First-principles data

crystal, space group, case, theory, result, experiment
SrMnP2, Cmme, "double counting: following, kelvin: 600", "PBEsol+DMFT at 600 K, paramagnetic", paramagnet's gap by DMFT 0.0 eV; paramagnet's largest lasting local moment along one axis by DMFT 4.0 μB; largest instantaneous local moment along one axis by DMFT 4.09 μB, -
Ni5Ga2Te4, P-3m1, -, "PBEsol+DMFT at 600 K with a fixed double counting, paramagnetic", "paramagnet's gap by DMFT 0.0 eV; mass enhancement by DMFT 1.2; electronic heat capacity coefficient γ by DMFT, per formula unit 15.9 mJ/(mol K²); largest instantaneous local moment along one axis by DMFT 1.00 μB; paramagnet's largest lasting local moment along one axis by DMFT 0.1 μB", -
NiNb4C2S4, P2/m, -, "PBEsol+DMFT at 600 K with a fixed double counting, paramagnetic", "paramagnet's gap by DMFT 0.0 eV; mass enhancement by DMFT 2.0; electronic heat capacity coefficient γ by DMFT, per formula unit 30.8 mJ/(mol K²); largest instantaneous local moment along one axis by DMFT 1.66 μB; paramagnet's largest lasting local moment along one axis by DMFT 0.6 μB", -
VS, P63/mmc, "double counting: following, kelvin: 600", "PBEsol+DMFT at 600 K, paramagnetic", paramagnet's gap by DMFT 0.4 eV; paramagnet's largest lasting local moment along one axis by DMFT 2.8 μB; largest instantaneous local moment along one axis by DMFT 2.96 μB, -
Na4Ti3O6, R-3m, "double counting: fixed, kelvin: 600", "PBEsol+DMFT at 600 K with a fixed double counting, paramagnetic", "paramagnet's gap by DMFT 0.0 eV; mass enhancement by DMFT 1.7; electronic heat capacity coefficient γ by DMFT, per formula unit 31.0 mJ/(mol K²); paramagnet's largest lasting local moment along one axis by DMFT 0.4 μB; largest instantaneous local moment along one axis by DMFT 1.40 μB", -
LuNi4Sn, F-43m, "double counting: fixed, kelvin: 600", "PBEsol+DMFT at 600 K with a fixed double counting, paramagnetic", "paramagnet's gap by DMFT 0.0 eV; mass enhancement by DMFT 1.4; electronic heat capacity coefficient γ by DMFT, per formula unit 14.0 mJ/(mol K²); paramagnet's largest lasting local moment along one axis by DMFT 0.1 μB; largest instantaneous local moment along one axis by DMFT 1.01 μB", -
Mn2O3 (dimanganese trioxide), Fdd2, "double counting: following, kelvin: 600", "PBEsol+DMFT at 600 K, paramagnetic", paramagnet's gap by DMFT 2.0 eV; paramagnet's largest lasting local moment along one axis by DMFT 3.9 μB; largest instantaneous local moment along one axis by DMFT 3.99 μB, "Mn2O3 (ζ, perovskite, P-1): band gap 0.45 eV (direct)"
VCo5Pt2, Pmmn, -, "PBEsol+DMFT at 600 K with a fixed double counting, paramagnetic", "paramagnet's gap by DMFT 0.0 eV; mass enhancement by DMFT 2.0; electronic heat capacity coefficient γ by DMFT, per formula unit 85.3 mJ/(mol K²); largest instantaneous local moment along one axis by DMFT 1.89 μB; paramagnet's largest lasting local moment along one axis by DMFT 1.0 μB", -
inverse Heusler Fe2NiGa, -, "double counting: fixed, kelvin: 600", "PBEsol+DMFT at 600 K with a fixed double counting, paramagnetic", paramagnet's gap by DMFT 0.0 eV; paramagnet's largest lasting local moment along one axis by DMFT 2.4 μB; largest instantaneous local moment along one axis by DMFT 2.67 μB, -
B2 MnNi, Pm-3m, -, "PBEsol+DMFT at 600 K with a fixed double counting, paramagnetic", paramagnet's gap by DMFT 0.0 eV; largest instantaneous local moment along one axis by DMFT 3.77 μB; paramagnet's largest lasting local moment along one axis by DMFT 3.6 μB, "MnNi (L1_0, P4/mmm): band gap 0 eV (a metal, no gap)"
LaTh2FeSb6, C2, "double counting: fixed, kelvin: 600", "PBEsol+DMFT at 600 K with a fixed double counting, paramagnetic", paramagnet's gap by DMFT 0.0 eV; paramagnet's largest lasting local moment along one axis by DMFT 2.1 μB; largest instantaneous local moment along one axis by DMFT 2.41 μB, -
CoNiP, F-43m, "double counting: fixed, kelvin: 600", "PBEsol+DMFT at 600 K with a fixed double counting, paramagnetic", "paramagnet's gap by DMFT 0.0 eV; mass enhancement by DMFT 1.3; electronic heat capacity coefficient γ by DMFT, per formula unit 5.9 mJ/(mol K²); paramagnet's largest lasting local moment along one axis by DMFT 0.1 μB; largest instantaneous local moment along one axis by DMFT 1.39 μB", -
ScCo3B2, P6/mmm, "double counting: fixed, kelvin: 600", "PBEsol+DMFT at 600 K with a fixed double counting, paramagnetic", "paramagnet's gap by DMFT 0.0 eV; mass enhancement by DMFT 1.3; electronic heat capacity coefficient γ by DMFT, per formula unit 8.8 mJ/(mol K²); paramagnet's largest lasting local moment along one axis by DMFT 0.1 μB; largest instantaneous local moment along one axis by DMFT 1.41 μB", -
Ni3O4, Cmmm, "double counting: following, kelvin: 600", "PBEsol+DMFT at 600 K, paramagnetic", paramagnet's gap by DMFT 0.5 eV; paramagnet's largest lasting local moment along one axis by DMFT 1.9 μB; largest instantaneous local moment along one axis by DMFT 1.90 μB, -
K2NiSe2, Ibam, "u: 12.0, double counting: following, kelvin: 600", "PBEsol+DMFT at 600 K with U = 12 eV, paramagnetic", "paramagnet's gap by DMFT 0.0 eV; mass enhancement by DMFT 1.8; electronic heat capacity coefficient γ by DMFT, per formula unit 29.7 mJ/(mol K²); paramagnet's largest lasting local moment along one axis by DMFT 0.5 μB; largest instantaneous local moment along one axis by DMFT 1.05 μB", -
ScCrF5, C2/c, "double counting: following, kelvin: 600", "PBEsol+DMFT at 600 K, paramagnetic", paramagnet's gap by DMFT 3.7 eV; paramagnet's largest lasting local moment along one axis by DMFT 3.9 μB; largest instantaneous local moment along one axis by DMFT 3.95 μB, -